Simulation summary

Formula  Symmetry  Theory  Density [g/cc]  E_hull (compound itself excluded from the hull) [meV per atom]  Energy of cohesion [eV atom⁻¹]  DOS at the Fermi level [per eV per atom]
Pd9B  Cm, #8  r2SCAN meta-GGA  11.21  28  4.42  1.13